| Formula | Symmetry | System | Theory | Result |
|---|---|---|---|---|
| monoclinic ordered Al0.5Sc0.5N | C2/m | +3% (100) biaxial strain, out-of-plane dimension fixed | RS-DDH | calculated band gap 1.92 eV |
| rhombohedral Pt9Sc2Ba | R-3m | - | r2SCAN | interband imaginary permittivity ε″ at 0.5 eV 65; interband imaginary permittivity ε″ at 0.75 eV 49; interband imaginary permittivity ε″ at 1 eV 47; interband imaginary permittivity ε″ at 1.25 eV 46; interband imaginary permittivity ε″ at 1.5 eV 41; interband imaginary permittivity ε″ at 2 eV 27 |
| tetragonal Ir3Hf2Ca | P4/mmm | - | r2SCAN | cell volume per atom 18.4 A^3/atom |
| trigonal SnGaBaH | P3m1 | - | r2SCAN shifted to the HSE06 gap | index of refraction at 589 nm for light polarized perpendicular to the c-axis 4.90; real part of the refractive index for E ∥ c at 589 nm 4.14 |